## Im-3m Na(110) on Fddd TiSi2(010), fit 2
r2SCAN+rVV10 results
ideal work of separation: 1.18 J/m2
minimum distance across the interface d_min: 2.92 angstrom
V_CPD: -1.47 eV

## (201̄) TaNb₅C₄ surface (C2/m, no. 12), terminated by a half layer of Nb over 2 C
r2SCAN results
surface energy: 3.24 J/m2

## ZrCo₅B₂ (Immm, no. 71)
r2SCAN results
stiffness matrix element C11: 284 GPa
stiffness matrix element C12: 176 GPa
stiffness matrix element C13: 222 GPa
stiffness matrix element C22: 302 GPa
stiffness matrix element C23: 103 GPa
stiffness matrix element C33: 348 GPa

## Na₂CaPaF₈ (I4̄m2, no. 119)
HSE06 results
calculated Eg: 3.19 eV

## MnCoGa₂ (P4/mmm, no. 123)
r2SCAN results
intraband plasma frequency: 3.19 eV
root-mean-square Fermi velocity: 4.25 ×10⁵ m/s
interconnect figure of merit ρλ: 21.2 ×10⁻¹⁶ Ω m²
lowest plasma frequency ωp: 2.32 eV
max. plasma freq.: 3.55 eV

## (010) CsAgSe₄ surface (P2₁2₁2₁, no. 19), slab thickness = 8.9 Å
r2SCAN results
remark: doubtful: the cell's symmetry or starting geometry may have kept it from a lower structure
surface ionization potential (IP): 4.36 eV

## Sn(100) on NaCl(110) (rock salt structure)
r2SCAN+rVV10 with HSE06 band edges results
n-type Schottky barrier height: 3.13 eV

## SrPbBi₂TiNb₂O₁₂ (I4mm, no. 107)
HSE06 results
calculated minimum direct band gap: 3.18 eV
calculated SOC-corrected band gap: 2.35 eV
calculated smallest same-k valence-to-conduction gap with SOC: 3.18 eV

## MgSn(BO3)2 (R-3), N on O's site
DD-RSH-CAM results
remark: further charges may be stable
(0/-1) thermodynamic transition level above the valence band edge: 4.82 eV
(0/-1) thermodynamic transition level below the conduction band edge: 3.03 eV

## Y₃Ni₈In (R3m, no. 160)
r2SCAN results
NN Ni–Ni separation: 2.48 angstrom
distance between the nearest yttrium and nickel atoms: 2.85 angstrom
distance between the nearest nickel and indium atoms: 2.87 angstrom

## SrPd₂In₃ (Cmcm, no. 63)
r2SCAN results
calculated Eg: 0.00 eV

## BiMnNbO5 (P-1)
r2SCAN+U results
valence-band hole effective mass at an angle of 10° to the reciprocal axis a*: 19 m0
hole effective mass at 9° from [011]: 23 m0